Calculated properties

* orthorhombic BaPb4Se5 (Immm): PET-MAD-S 1.6 (machine-learned potential) cell volume V 618.4 Å³, number of formula units Z 2, volume per atom 30.92 Å³
* cubic ScTaIr6B (F-43m): MACE-MPA-0 (machine-learned potential) cell volume V 516.6 Å³, number of atoms in the cell 36
* monoclinic SiSe2 (P21/c): r²SCAN+rVV10 conventional cell volume 1356 Å³, number of atoms in the cell 48
* orthorhombic ordered ZnS0.25Se0.75 (Pmmm): PET-MAD-S 1.6 (machine-learned potential) unit cell volume 145.0 Å³, number of atoms in the cell 8
* tetragonal FeIrNi (I4mm): PBEsol unit-cell volume 71.62 Å³, number of formula units Z 2
* trigonal Na2Ba3Zr(PO4)4 (P-3): r2SCAN unit-cell volume (26 atoms) 397.0 Å³
* tetragonal Ta4NiP (P4/mcc): r²SCAN+rVV10 volume of the unit cell 183.5 Å³, number of formula units Z 2, volume per atom 15.29 Å³
* triclinic Cu3MgV4O14 (P1): r²SCAN+U cell volume (Z = 1) 294.1 Å³
* trigonal Ti2Mo2S5Se3 (P3m1): r²SCAN+D3(BJ) cell volume V 233.7 Å³, number of formula units Z 1
* trigonal Mg2Pt2Ga (P-3m1): r2SCAN unit cell volume (Z = 1) 88.00 Å³
* Al (Fm-3m): vdW-DF2 unit cell volume 68.20 Å³, number of atoms in the cell 4
* monoclinic TaRuIrSi (C2/m): r2SCAN unit cell volume (Z = 4) 232.5 Å³, volume per atom 14.53 Å³